Computed values

## SrRhSb [P2_1/c]
r²SCAN+rVV10 results
elastic constant C46: 0.1 GPa

## MgFeCrO4 [P4_122]
r²SCAN+U results
ab-plane hole mass: 2.4 m0
c-axis hole mass m_h,c: 12 m0

## FeCoSi [Pnma], (010) in-plane biaxial strain of +2.4%, no out-of-plane cell relaxation
GGA-PBEsol results
density of states within about 0.4 eV of the Fermi energy: 1.085 states/eV per atom
near-E_F spin polarization: -38.57 %
maximum atom-resolved spin moment: 1.833 μ_B
strain energy: 15.49 meV per atom
mean biaxial stress (tension positive): 9.200 GPa

## Ba5V5O14 [C2/m]
PBEsol+U results
remark: has imaginary modes; without LO-TO splitting
highest phonon wavenumber at q = 0 (without LO–TO splitting): 850 1/cm

## EuPd2(SO4)4 [C2/m]
r²SCAN results
Eu 5d orbital occupancy per atom: 1.0
centroid of the occupied Eu 5d PDOS (E_F = 0): -5.41 eV
Eu 4f orbital occupancy per atom: 6.2
centroid of the occupied Eu 4f PDOS (E_F = 0): -1.23 eV
Pd 4d orbital occupancy per atom: 8.4
centroid of the occupied Pd 4d PDOS (E_F = 0): -1.82 eV

## LaPbO2Br [I4mm], -1% (001) biaxial strain
r²SCAN results
lowest zone-center optical phonon frequency (negative if imaginary): 67.83 1/cm
average ε_∞: 4.499
n_∞ (orientational average): 2.121
optical anisotropy Δn (n_e − n_o): -0.094

## Y6O5F8 [P1]
r²SCAN results
Y–O nearest-neighbor distance: 2.19 Å
Y–F nearest-neighbor distance: 2.23 Å

## CuZn2 [C2/m]
r²SCAN results
N_3d(E_F) of Cu in states/(eV·Cu atom): 0.073
N_3d(E_F) of Zn in states/(eV·Zn atom): 0.006

## YSc2Mg8 [C2/m]
r²SCAN results
bare conduction-electron plasma energy E_p: 3.22 eV
smallest principal value of unscreened ħω_p: 2.95 eV
ħω of the lowest plasmon: 11.50 eV
−Re(ε)/Im(ε) at a wavelength of 633 nm: 0.57
absorptance averaged over the solar spectrum in the opaque limit: 32 %
fraction of daylight transmitted by a 10-nm-thick film: 26 %

## Mo2RhPt [Pmm2]
r²SCAN results
formation energy per atom: -0.29 eV/atom

## Ca2ScPd2 [P4/mbm]
r²SCAN results
hyperbolic bandwidth: 0.00 eV
avg. Im ε_inter for λ from 800 to 2500 nm: 35

## Hf3Zr2CN4 [I4/mmm]
HSE results
remark: doubtful
density of states within about 0.4 eV of the Fermi energy: 0.218 states/eV per atom